HfO2 (space group Pca21), Al on Hf's site next to Ta on Hf's site by DFT-HSE06 (remark: some electrons of Al_Hf–Ta_Hf(-6) may be the host's own; Al_Hf–Ta_Hf(-6) may not be converged) → metastable charge-state transition level (-6/-7) referenced to the VBM 6.06 eV, metastable charge-state transition level (-6/-7) under the CBM 0.02 eV
gallium nitride, pair made of a substitutional F impurity at the N site and a substitutional P impurity at the N site by DFT-r2SCAN → metastable charge-state transition level (+2/+1) referenced to the VBM 1.93 eV, metastable charge-state transition level (+1/0) referenced to the VBM 1.46 eV